Calculations on Na4 S8 Ti1 Y3 [R3̄m] with r2SCAN meta-GGA yield a total magnetic moment per atom of 0.0 μ_B/atom.
Calculations on Ir1 Nd1 Si1 [P2₁3] with r2SCAN meta-GGA yield a Nd-5d N(EF) per eV per Nd atom of 0.31, an Ir-5d N(EF) per eV per Ir atom of 0.21 and a Si-3p N(EF) per eV per Si atom of 0.18.
With r2SCAN meta-GGA, we obtain for Mo1 Pd4 [R3̄m] (on the lattice of Ta4Mo) a mean NN distance of 2.768 Å and an average first-shell bond length around the Pd site of 2.948 Å.
With HSE06 hybrid DFT, we obtain for the point defect Nd_Hg in Hg2 Rb2 Sn1 Te4 [C2/m] (remark: 4f levels left out) a charge-state transition level (1+/0) referenced to the VBM of 0.75 eV and a charge-state transition level (1+/0) under the CBM of 0.00 eV.
With r2SCAN + spin-orbit coupling, we obtain for holes in La3AuSnS7 [P63] a Seebeck coefficient (1e+18 cm⁻³ doping, 600 K) of 667 μV K⁻¹, a Seebeck coefficient (1e+19 cm⁻³ doping, 600 K) of 470 μV K⁻¹, a Seebeck coefficient (1e+20 cm⁻³ doping, 600 K) of 278 μV K⁻¹ and a Seebeck coefficient (1e+21 cm⁻³ doping, 600 K) of 114 μV K⁻¹.
Calculations on barylite (BaBe₂Si₂O₇) [Pnma] with r2SCAN meta-GGA yield a mean phonon frequency ⟨ω⟩ for Ba atoms of 86 cm^-1, a mean phonon frequency ⟨ω⟩ for Be atoms of 674 cm^-1, a mean phonon frequency ⟨ω⟩ for Si atoms of 600 cm^-1 and a mean phonon frequency ⟨ω⟩ for O atoms of 524 cm^-1.
Calculations on Na2YPaS4 [P2/m] with r2SCAN meta-GGA yield a density of states at the Fermi level of 0.20 per eV per atom.
With PET-OMAD-S (machine-learned potential), we obtain for the point defect v_V× in C4 Hf3 V1 [Pm3̄m] (32-atom cell, from the pure elements) a formation enthalpy of 5.6 eV.
With r2SCAN meta-GGA, we obtain for Co1 Ge1 Sn1 [F4̄3m] an imaginary dielectric function ε2 (interband only) at 3 eV of 8.9 and an imaginary dielectric function ε2 (interband only) at 5 eV of 10.
With r2SCAN+rVV10 with HSE06 band edges, we obtain for the point defect V_S in ordered Sb₂Se₂.₂₅S₀.₇₅ [P1̄] (site 2i at 0.18 0.94 0.12) (remark: further charges may be stable) a charge-state transition level (2+/0) referenced to the VBM of 0.85 eV, a charge-state transition level (2+/0) under the CBM of 0.64 eV, a charge-state transition level (0/2-) referenced to the VBM of 1.04 eV and a charge-state transition level (0/2-) under the CBM of 0.45 eV.
With r2SCAN+rVV10, we obtain for Ag1 Mg1 Te3 Y1 [P2₁/m] a 4d orbital population per Ag atom (occupied states) of 9.9, an occupied Ag 4d band center relative to the valence band maximum of -4.56 eV, a 4d orbital population per Y atom (occupied states) of 1.9, a 5s orbital population per Te atom (occupied states) of 1.8, an occupied Te 5s band center relative to the valence band maximum of -10.96 eV and a 5p orbital population per Te atom (occupied states) of 4.8.
With r2SCAN meta-GGA, we obtain for Cr3GaC2 [P63/mmc] a bare Drude plasma energy of 3.28 eV, a minimum Drude plasma frequency over polarization directions of 2.36 eV, a lowest bulk plasmon energy of 12.92 eV, an absorptance averaged over the solar spectrum in the opaque limit of 47 %, a visible light transmittance of a 10 nm film of 26 % and a spectral width of the hyperbolic regime of 0.00 eV.
With DFT (PBEsol), we obtain for Al1 O6 Y3 [R3] (at 12 GPa) a calculated energy band gap of 4.6 eV.
With r2SCAN meta-GGA, we obtain for Hf1 Mo2 N4 V1 [P3m1] a volume of 10 Å3/atom.
Calculations on Cr1 Fe2 Pd8 [C2/m] with r2SCAN + spin-orbit coupling yield a MAE/V of 0.58 MJ/m³, a MCA energy of 0.19 meV per magnetic atom, an anisotropy field of 4.4 T, a magnetic hardness parameter κ of 2.55, a theoretical limit of the magnetic energy product (BH)_max of 22 kJ/m³ and a spin magnetisation of 0.34 T.
With r2SCAN meta-GGA, we obtain for Ca1 Sr2 Zn9 [R3̄m] a reflectivity at 450 nm of 60 %, a reflectivity at 550 nm of 73 %, a reflectivity at 633 nm of 79 % and a reflectivity at 650 nm of 79 %.
Calculations on Au8 Cu2 Mg1 [C2/m] with r2SCAN meta-GGA yield a CIELAB lightness L* of 85, a color coordinate a* of 4, a CIELAB b* of 14 and a C* of 15.
With r2SCAN+U, we obtain for Na2CoGaO4 [R-3m] a G of 97 GPa and an elastic modulus of 239 GPa.
Calculations on Nb2 S6 Sn1 [P3̄m1] with r2SCAN+rVV10 (remark: without LO-TO splitting) yield a maximum zone-center phonon frequency (no LO-TO splitting) of 391 cm^-1.
Calculations on Hf2 Nb1 Te2 [I4/mmm] with PBEsol + spin-orbit coupling yield an energy below which phonons contribute half of the electrical resistivity at 77 K of 13 meV.
With PBEsol+DMFT, we obtain for Cu1 Fe2 In1 S4 [I4̄2m] (on the lattice of InCuFe2Se4) a maximum long-time d-shell magnetic moment in the paramagnetic phase of 3.337 μ_B and a largest instantaneous d-shell magnetic moment of 3.409 μ_B.
Calculations on FeNi12Zn3 [P4/mmm] with r2SCAN meta-GGA yield a first-neighbor distance r(Fe–Ni) of 2.47 Å, a distance between nearest nickel atoms of 2.47 Å and a first-neighbor distance r(Ni–Zn) of 2.49 Å.
Calculations on Fe [Fm3̄m] (at 2.5 GPa) with DFT-LDA (remark: doubtful) yield a near-Fermi-level density of states (DOS, window half-width ≈ 0.2 eV) of 1.551 states/eV per atom, an average electron speed at the Fermi level of 3.919 10⁵ m/s, a G_Hill of 202.8 GPa, a polycrystalline Young's modulus (Hill) of 511.2 GPa, an elastic modulus C11 of 519.5 GPa and an elastic modulus C12 of 273.3 GPa. In the lab, Fe (Im-3m) at ambient pressure shows a shear modulus of 80 GPa (average value for common material). In the lab, Fe (bcc, Im-3m) at ambient pressure shows a Young's modulus of 200 GPa (298 K).
Calculations on ZrNiPdSi2 [I-4m2] with TM yield a heat of formation of -0.9 eV atom⁻¹.